Calculations on Ga2N (space group R-3m) with HSE06 yield a softest optical mode frequency at q = 0 (negative if unstable) of 28.04 1/cm.
With PET-OMat-S (machine-learned potential), we obtain for NiAs-type AuSn a softest optical mode frequency at q = 0 (negative if unstable) of 43.26 1/cm.
Calculations on In2Au2Sn (space group P-3m1) with MACE-MPA-0 (machine-learned potential) yield a softest optical mode frequency at q = 0 (negative if unstable) of 36.27 1/cm.
Calculations on CsAuCdSe2 (space group Cmme) (-1.5% equibiaxial strain in (001)) with PBEsol yield a softest optical mode frequency at q = 0 (negative if unstable) of 34.06 1/cm, a mean high-frequency relative permittivity of 6.136 and a static refractive index n(0) averaged over directions of 2.477.
With rVV10, we obtain for PtPdTe3S (space group P3m1) a softest optical mode frequency at q = 0 (negative if unstable) of 36.84 1/cm.
With PBEsol, we obtain for CaVO3 (space group Cmcm) a softest optical mode frequency at q = 0 (negative if unstable) of 58.20 1/cm.
With PBEsol, we obtain for In3GaN2As2 (space group Amm2) a softest optical mode frequency at q = 0 (negative if unstable) of 44.08 1/cm.
Calculations on Ga3AlP2Sb2 (space group R3m) with PET-OMAD-S (machine-learned potential) yield a softest optical mode frequency at q = 0 (negative if unstable) of 37.86 1/cm.